DFT results

Calculations on RbYSTe (space group R3m) with vdW-DF-cx yield a softest optical mode frequency at q = 0 (negative if unstable) of 71.91 cm-1.